Crystal; Space group; Functional; Result
K2CoO3; Cmcm, #63; r²SCAN+U; "average Bader volume of K 18.2 Å^3; average Bader volume of Co 8.1 Å^3; average Bader volume of O 15.1 Å^3"
P4_2/mnm TiO2(100)/Ia-3 Gd2O3(110); -; r²SCAN+rVV10; "ideal work of separation (W_sep) 1.16 J m⁻²; minimum distance across the interface d_min 1.75 angstrom; interface dipole barrier 2.41 eV"